{"compound": "α-cuprous aluminum chloride", "method": "r²SCAN+rVV10", "cell volume [Å³]": 280.7, "number of atoms in the cell": 12}
{"compound": "YMnSi", "space_group": "P4/nmm, #129", "method": "SevenNet-0 (machine-learned potential)", "unit cell volume (6 atoms) [Å³]": 110.4}